## AlIn3Cu4Se8 [P1, #1]
r²SCAN results
mean electronic permittivity: 10.07

## C13H21NaO4 [P1]
HSE results
calculated band gap: 5.23 eV

## Hf2NiRuSb2 [I-42d], at 600 K
r²SCAN results
frequency below which heat is carried (50%): 61 cm-1
frequency below which heat is carried (90%): 144 cm-1

## Sc5Si0.75Sn2.25 [P6_3/mcm, #193], configurationally random alloy
r²SCAN results
mixing energy: 15.6 meV/atom
interaction parameter: 0.222 eV per shared site
density: 4.74 g/cm³
volume above Vegard's law: 0.2 %

## rock-salt thulium bismuthide
r2SCAN with spin–orbit coupling results
remark: The undoped crystal's own electrons and holes change the coefficient by 10 μV/K or more up to 10²¹ per cm³ at 300 K, up to 10²¹ at 600 K and up to 10²¹ at 900 K, and the second set's often at heavier doping and lower temperature too. Those values, of which some even have their sign reversed, hang on the overlap, and on giving electrons and holes the same relaxation time. r2SCAN can close a real gap. In the DFT code and without spin-orbit coupling, HSE06 gives these bands no gap
undoped Seebeck coefficient (300 K): -6 μV/K
undoped Seebeck coefficient (600 K): -12 μV/K
undoped Seebeck coefficient (900 K): -18 μV/K

## InGaTeO6 [P321]
HSEsol results
calculated band gap: 3.29 eV

## W3Zn2O8 [P2_13, #198]
r2SCANh results
formation energy: -1.90 eV per atom

## NaCdAsO4 [I-4]
r2SCAN+D4 results
lowest optical phonon at the zone centre (negative if imaginary): 95.75 cm⁻¹
mean electronic relative permittivity: 2.761
long-wavelength refractive index (mean over directions): 1.662
birefringence (extraordinary less ordinary index): 0.074

## Tl3Sc2PaTe6 [C2/m]
r2SCAN+rVV10 results
nearest neighbours (Sc–Te): 2.96 Å
nearest neighbours (Pa–Te): 3.09 Å
nearest neighbours (Tl–Te): 3.36 Å

## GaHf4GeSi2 [P-6m2, #187]
GGA-PBEsol results
calculated band gap: 0.00 eV

## PtRhFeTi [I-4m2, #119]
r2SCAN with spin–orbit coupling results
orbital moments (spins along c, Ti): -0.003 μB
orbital moments (spins along c, Pt): 0.033 μB

## UTl3Se3 [P2_1/m, #11]
r2SCAN+rVV10 results
nearest neighbours (U–Se): 2.88 Å
nearest neighbours (Tl–Se): 3.04 Å

## MnTeSe4 [C2/m, #12]
r2SCAN+rVV10 results
net magnetic moment: 0.50 μB per atom

## strontium orthogermanate [I4/mmm, #139]
r²SCAN results
density: 5.70 g/cm³
energy above competing phases: 75 meV/atom
cohesive energy: 5.36 eV/atom

## C8H16Ba2O14 [P-1, #2]
r2SCAN+rVV10 results
electron density of states mass: 10 m_e
effective density of conduction states at 300 K: 8.1e+20 per cm³
distance to the next conduction band: 0.30 eV
hole mass: 4.9 m_e
hole density of states mass: 6.3 m_e
effective density of valence states at 300 K: 3.9e+20 per cm³

## WPt12Al3 [P4/mmm]
r²SCAN results
remark: metallic, and in good metals electrons carry most of the heat
bulk over shear modulus: 2.58
longitudinal sound speed: 4.58 km/s
transverse sound speed: 2.32 km/s
mean sound speed: 2.60 km/s
Debye temperature: 314 K
minimum lattice thermal conductivity: 0.85 W/(m K)